DFT results

formula, symmetry, system, theory, remark, transition level above valence band (+1/0) [eV], transition level below conduction band (+1/0) [eV]
Mg2TeS, P3m1, "point defect Dy_Mg, site 1a: 0 0 0", HSE06, further charges may be stable; 4f levels left out, 2.33, 0.07
Ca2Ge, Fm-3m, La on Ca's site, r2SCAN with HSE06 band edges, -, 1.01, 0.02